orthorhombic SrFeN3 (space group Cmcm, No. 63) was studied in r²SCAN, where its AFM ordering temperature (TN) equals 1200 K, its mean-field estimate of the ordering temperature equals 2220 K, its paramagnetic Curie–Weiss temperature equals -629 K, its magnon band width equals 665 meV, its maximum magnon velocity equals 180 km s⁻¹ and its lowest magnon velocity equals 32 km s⁻¹.

orthorhombic AuCrSnS3 (space group Cmcm, No. 63) was studied in r²SCAN, where its AFM ordering temperature (TN) equals 76 K, its mean-field estimate of the ordering temperature equals 159 K, its paramagnetic Curie–Weiss temperature equals 109 K, its magnon band width equals 51 meV and its lowest magnon velocity equals 2.2 km s⁻¹.

ScCo2Ga (space group P4/mmm) was studied in r²SCAN (remark: The state that began with all its spins parallel has moments of quite other sizes, and lies 42 meV per spin above this order in r2SCAN, which is far less than in the model. So its spins don't follow the model, and none of these values can be relied on), where its AFM ordering temperature (TN) equals 759 K, its mean-field estimate of the ordering temperature equals 928 K, its magnon band width equals 987 meV and its maximum magnon velocity equals 160 km s⁻¹.

triclinic BaAg2OsBr8 (space group P-1, No. 2) was studied in r2SCAN+rVV10, where its AFM ordering temperature (TN) equals 54 K, its mean-field estimate of the ordering temperature equals 135 K, its paramagnetic Curie–Weiss temperature equals -136 K, its magnon band width equals 36 meV, its maximum magnon velocity equals 33 km s⁻¹ and its lowest magnon velocity equals 6.7 km s⁻¹.

When MnSO4 (Cmcm) is measured, the Curie-Weiss temperature is -24 K (magnetic susceptibility). When MnSO4 (α) is measured, the Néel temperature is 11.5 K (susceptibility and heat capacity). MnSO4 (space group Pnma) was studied in r2SCAN+U, where its AFM ordering temperature (TN) equals 17 K, its mean-field estimate of the ordering temperature equals 21 K, its paramagnetic Curie–Weiss temperature equals -22 K, its magnon band width equals 2.2 meV, its maximum magnon velocity equals 1.2 km s⁻¹ and its lowest magnon velocity equals 0.95 km s⁻¹.

monoclinic AcCo4O8 (space group C2/m, No. 12) was studied in r2SCAN+U, where its AFM ordering temperature (TN) equals 24 K, its mean-field estimate of the ordering temperature equals 38 K, its paramagnetic Curie–Weiss temperature equals 36 K, its magnon band width equals 30 meV, its maximum magnon velocity equals 2.4 km s⁻¹ and its lowest magnon velocity equals 0.61 km s⁻¹.

Within r2SCAN+U, BiIn2CrO6 (space group R3) is found to have an AFM ordering temperature (TN) of 4.4 K, a mean-field estimate of the ordering temperature of 5.3 K, a paramagnetic Curie–Weiss temperature of -3.0 K, a magnon band width of 1.0 meV, a maximum magnon velocity of 0.53 km s⁻¹ and a lowest magnon velocity of 0.40 km s⁻¹.

triclinic RePCl9 (space group P-1, No. 2) was studied in r2SCAN+rVV10, where its AFM ordering temperature (TN) equals 7.6 K, its mean-field estimate of the ordering temperature equals 37 K, its paramagnetic Curie–Weiss temperature equals 17 K, its magnon band width equals 11 meV and its maximum magnon velocity equals 1.7 km s⁻¹.

Within r²SCAN, orthorhombic GdCuO3 (space group Pnma, No. 62) is found to have an AFM ordering temperature (TN) of 1.6 K, a mean-field estimate of the ordering temperature of 4.4 K, a paramagnetic Curie–Weiss temperature of -5.0 K, a magnon band width of 0.34 meV and a maximum magnon velocity of 0.16 km s⁻¹.

trigonal AgNiFeF6 (space group P-31c, No. 163) was studied in r2SCAN+U, where its AFM ordering temperature (TN) equals 6.3 K, its mean-field estimate of the ordering temperature equals 11 K, its paramagnetic Curie–Weiss temperature equals -16 K, its magnon band width equals 3.0 meV and its maximum magnon velocity equals 0.34 km s⁻¹.

rhombohedral manganese(II) sulfite (space group R-3, No. 148) was studied in r2SCAN+U, where its AFM ordering temperature (TN) equals 30 K, its mean-field estimate of the ordering temperature equals 44 K, its paramagnetic Curie–Weiss temperature equals -45 K, its magnon band width equals 4.5 meV and its maximum magnon velocity equals 1.7 km s⁻¹.

Within r²SCAN, orthorhombic CaTi2IrO8 (space group Cmmm, No. 65) is found to have an AFM ordering temperature (TN) of 252 K, a mean-field estimate of the ordering temperature of 430 K, a paramagnetic Curie–Weiss temperature of -428 K, a magnon band width of 103 meV, a maximum magnon velocity of 51 km s⁻¹ and a lowest magnon velocity of 15 km s⁻¹.

LiMnSnS4 (space group Imma) was studied in r²SCAN, where its AFM ordering temperature (TN) equals 139 K, its mean-field estimate of the ordering temperature equals 186 K, its paramagnetic Curie–Weiss temperature equals 5.9 K, its magnon band width equals 36 meV, its maximum magnon velocity equals 10 km s⁻¹ and its lowest magnon velocity equals 6.8 km s⁻¹.

rhombohedral Mn3SnCl8 (space group R-3m, No. 166) was studied in r2SCAN+U+rVV10, where its AFM ordering temperature (TN) equals 7.4 K, its mean-field estimate of the ordering temperature equals 13 K, its paramagnetic Curie–Weiss temperature equals 8.7 K, its magnon band width equals 2.2 meV and its maximum magnon velocity equals 0.18 km s⁻¹.

Experiment gives SrRuO3 (perovskite, Pnma) a Curie-Weiss temperature of 161 K (magnetic susceptibility). Within r²SCAN, orthorhombic SRO (space group Cmcm, No. 63) is found to have an AFM ordering temperature (TN) of 203 K, a mean-field estimate of the ordering temperature of 458 K, a paramagnetic Curie–Weiss temperature of -369 K, a magnon band width of 143 meV and a maximum magnon velocity of 64 km s⁻¹.

MgCoP2O7 (space group P-1) was studied in r2SCAN+U, where its AFM ordering temperature (TN) equals 2.2 K, its mean-field estimate of the ordering temperature equals 7.5 K, its paramagnetic Curie–Weiss temperature equals -7.9 K, its magnon band width equals 1.2 meV, its maximum magnon velocity equals 0.77 km s⁻¹ and its lowest magnon velocity equals 0.14 km s⁻¹.